Simulation summary

1. Fe9W2Hf [R-3m, rhombohedral]: r²SCAN density of states at the Fermi level 0.57 per eV per atom
2. Au4Ba [I4/mmm, tetragonal]: r²SCAN density of states at the Fermi level 0.18 per eV per atom
3. La3Au2 [I4/mmm]: r²SCAN density of states at the Fermi level 0.89 per eV per atom
4. Ga3MnHf2 [P63/mmc, hexagonal]: r²SCAN density of states at the Fermi level 0.45 per eV per atom
5. Bi5Sn2Sr4 [P2/m, monoclinic]: r²SCAN+rVV10 density of states at the Fermi level 0.42 per eV per atom
6. CuPtPdNi [I-4m2, tetragonal]: r²SCAN density of states at the Fermi level 0.68 per eV per atom
7. Co3MgSc4 [P4/mmm, tetragonal]: r²SCAN density of states at the Fermi level 0.33 per eV per atom
8. Ti7SiN8 [Fm-3m, cubic]: r²SCAN density of states at the Fermi level 0.48 per eV per atom
9. Zn2Pt4Ti3 [C2/m, monoclinic]: r²SCAN density of states at the Fermi level 0.72 per eV per atom
10. Cu5Pt6W [Cmmm, orthorhombic]: r²SCAN density of states at the Fermi level 0.48 per eV per atom
11. Al20Cr2Gd [Fd-3m, cubic]: r²SCAN density of states at the Fermi level 0.42 per eV per atom
12. Ca5Sb3 [P63/mcm]: r²SCAN+rVV10 density of states at the Fermi level 0.093 per eV per atom
13. Cu4PdZr [F-43m, cubic]: r²SCAN density of states at the Fermi level 0.30 per eV per atom
14. Y2CuSn6 [Cmmm]: r²SCAN density of states at the Fermi level 0.29 per eV per atom
15. TiCu3Te2Se2 [Cmm2, orthorhombic]: r²SCAN density of states at the Fermi level 0.71 per eV per atom
16. HfZr2Ni2Pd2As4 [Pm]: r²SCAN density of states at the Fermi level 0.13 per eV per atom
17. Au11PdSr [C2/m, monoclinic]: r²SCAN density of states at the Fermi level 0.27 per eV per atom
18. TiHfCa2As4 [P2/m, monoclinic]: r²SCAN density of states at the Fermi level 0.16 per eV per atom
19. Zn4Pt2Ir [Cmmm, orthorhombic]: r²SCAN density of states at the Fermi level 0.28 per eV per atom
20. Sr3ThTe7 [Imm2]: r²SCAN+rVV10 density of states at the Fermi level 0.27 per eV per atom
21. La4KTe5 [Immm, orthorhombic]: r²SCAN+rVV10 density of states at the Fermi level 0.45 per eV per atom
22. Pd4La3As4 [Immm, orthorhombic]: r²SCAN density of states at the Fermi level 0.35 per eV per atom
23. Y5Fe2Se2 [Cmcm]: r²SCAN density of states at the Fermi level 0.56 per eV per atom
24. MnCo2S4 [Imma, orthorhombic]: r²SCAN density of states at the Fermi level 0.27 per eV per atom
25. GaFeRh2 [P4/mmm, tetragonal]: r²SCAN density of states at the Fermi level 0.31 per eV per atom
26. Au2AgLa [Pmmn, orthorhombic]: r²SCAN density of states at the Fermi level 0.42 per eV per atom
27. Al7Hf6 [R-3m, rhombohedral]: r²SCAN density of states at the Fermi level 0.39 per eV per atom
28. Cu3Sr2O2Se2 [I4/mmm, tetragonal]: r²SCAN density of states at the Fermi level 0.20 per eV per atom
29. Hf2AuAl2 [P4/mbm]: r²SCAN density of states at the Fermi level 0.24 per eV per atom
30. RhTiCa [P4/nmm, tetragonal]: r²SCAN density of states at the Fermi level 1.20 per eV per atom
31. V2NbAs3 [Pmc21, orthorhombic]: r²SCAN density of states at the Fermi level 0.18 per eV per atom
32. ScHfRhPd [F-43m]: r²SCAN density of states at the Fermi level 0.71 per eV per atom